Computed values

At the r2SCAN+rVV10 level, Li2Pb3Cl8 (C2/m) shows a V_zz(Li) of 0.067 ×10²¹ V/m², an asymmetry parameter of the electric field gradient at Li of 0.64, an absolute value of eQV_zz/h at the lithium nucleus of 0.064 MHz and a frequency of the uppermost Li NQR line of 0.034 MHz.

At the r2SCAN level, Ga5Ge (Cmmm) shows a V_zz(Ge) of 4.12 ×10²¹ V/m², an asymmetry parameter of the electric field gradient at Ge of 0.05, an absolute value of eQV_zz/h at the germanium nucleus of 19.5 MHz and a frequency of the uppermost Ge NQR line of 3.25 MHz.

At the r2SCAN+rVV10 level, Na3Y3ThTe8 (R-3m) shows a V_zz(Th) of 2.51 ×10²¹ V/m², an asymmetry parameter of the electric field gradient at Th of 0.00, an absolute value of eQV_zz/h at the thorium nucleus of 189 MHz and a frequency of the uppermost Th NQR line of 56.6 MHz.

According to r2SCAN+rVV10, PrNpO2I2 (P4mm) has a V_zz(O) of 0.87 ×10²¹ V/m², an asymmetry parameter of the electric field gradient at O of 0.11, an absolute value of eQV_zz/h at the oxygen nucleus of 0.536 MHz and a frequency of the uppermost O NQR line of 0.160 MHz.

According to r2SCAN+rVV10, Ca3LuSb3 (Cc) has a V_zz(Lu) of -3.09 ×10²¹ V/m², an asymmetry parameter of the electric field gradient at Lu of 0.55, an absolute value of eQV_zz/h at the lutetium nucleus of 261 MHz and a frequency of the uppermost Lu NQR line of 54.2 MHz.

At the r2SCAN level, La4Ni2Pd (Cc) shows a V_zz(Pd) of 12.6 ×10²¹ V/m², an asymmetry parameter of the electric field gradient at Pd of 0.22, an absolute value of eQV_zz/h at the palladium nucleus of 202 MHz and a frequency of the uppermost Pd NQR line of 59.9 MHz.

At the r2SCAN+rVV10 level, La7Bi2SbN2 (I4/mmm) shows a V_zz(Bi) of -11.3 ×10²¹ V/m², an asymmetry parameter of the electric field gradient at Bi of 0.00, an absolute value of eQV_zz/h at the bismuth nucleus of 116 MHz, a frequency of the uppermost Bi NQR line of 19.3 MHz, a V_zz(Sb) of -0.97 ×10²¹ V/m² and an asymmetry parameter of the electric field gradient at Sb of 0.00.

At the r2SCAN level, Ti3Cu4Ge4 (Immm) shows a V_zz(Cu) of -1.06 ×10²¹ V/m², an asymmetry parameter of the electric field gradient at Cu of 0.14, an absolute value of eQV_zz/h at the copper nucleus of 5.66 MHz and a frequency of the uppermost Cu NQR line of 2.84 MHz.

At the r2SCAN+U level, CaBi4Cu3O12 (Im-3) shows a V_zz(Ca) of 0.00 ×10²¹ V/m², a V_zz(Bi) of -2.81 ×10²¹ V/m², an asymmetry parameter of the electric field gradient at Bi of 0.00, an absolute value of eQV_zz/h at the bismuth nucleus of 28.7 MHz, a frequency of the uppermost Bi NQR line of 4.78 MHz and a V_zz(Cu) of -6.58 ×10²¹ V/m².

At the r2SCAN level, Mn2CoNi (P4/mmm) shows a V_zz(Mn) of 0.01 ×10²¹ V/m², a V_zz(Co) of 1.99 ×10²¹ V/m², an asymmetry parameter of the electric field gradient at Co of 0.00, an absolute value of eQV_zz/h at the cobalt nucleus of 20.2 MHz, a frequency of the uppermost Co NQR line of 4.34 MHz and a V_zz(Ni) of -2.40 ×10²¹ V/m².

According to r2SCAN, MnNi14Sb (P4/mmm) has a V_zz(Mn) of -1.46 ×10²¹ V/m², an asymmetry parameter of the electric field gradient at Mn of 0.00, an absolute value of eQV_zz/h at the manganese nucleus of 11.7 MHz, a frequency of the uppermost Mn NQR line of 3.50 MHz, a V_zz(Sb) of 2.28 ×10²¹ V/m² and an asymmetry parameter of the electric field gradient at Sb of 0.00.

According to r2SCAN, LaCo2SbN (Cmcm) has a V_zz(N) of -0.66 ×10²¹ V/m², an asymmetry parameter of the electric field gradient at N of 0.89, an absolute value of eQV_zz/h at the nitrogen nucleus of 0.324 MHz and a frequency of the uppermost N NQR line of 0.315 MHz.

According to r2SCAN+rVV10, Pt3TeS8 (R-3m) has a V_zz(Te) of 10.1 ×10²¹ V/m² and an asymmetry parameter of the electric field gradient at Te of 0.00.

According to r2SCAN+rVV10, NaBaYBr6 (P-31c) has a V_zz(Na) of 0.043 ×10²¹ V/m², an asymmetry parameter of the electric field gradient at Na of 0.00, an absolute value of eQV_zz/h at the sodium nucleus of 0.108 MHz, a frequency of the uppermost Na NQR line of 0.054 MHz, a V_zz(Ba) of 0.69 ×10²¹ V/m² and an asymmetry parameter of the electric field gradient at Ba of 0.00.

According to r2SCAN, Y5Rh4Zn (P4/mmm) has a V_zz(Zn) of 2.63 ×10²¹ V/m², an asymmetry parameter of the electric field gradient at Zn of 0.00, an absolute value of eQV_zz/h at the zinc nucleus of 7.75 MHz and a frequency of the uppermost Zn NQR line of 2.32 MHz.

At the r2SCAN level, LiSc2SbO6 (R3) shows a V_zz(Li) of 0.148 ×10²¹ V/m², an asymmetry parameter of the electric field gradient at Li of 0.00, an absolute value of eQV_zz/h at the lithium nucleus of 0.143 MHz, a frequency of the uppermost Li NQR line of 0.072 MHz, a V_zz(Sb) of 1.16 ×10²¹ V/m² and an asymmetry parameter of the electric field gradient at Sb of 0.00.